First-principles data

We ran r²SCAN on Y<sub>6</sub>Zn<sub>2</sub>S (P2<sub>1</sub>/c, No. 14) and found that its free-carrier plasma frequency is 1.32 eV, its square root of the mean-square Fermi velocity is 1.90 ×10⁵ m/s, its ρ·λ is 57.5 ×10⁻¹⁶ Ω m², its lowest Drude plasma frequency is 0.90 eV, its maximum plasma frequency is 1.72 eV and its resistivity × MFP along the best axis is 34.5 ×10⁻¹⁶ Ω m².